Computed values

* KLiSi2 (I-42d): r2SCAN meta-GGA volume per atom 31.2 Å^3/atom
* Cu3Pt (Pm-3m), +1.5% biaxial strain in the (111) plane: DFT (PBE) volume per atom 13.2 Å^3/atom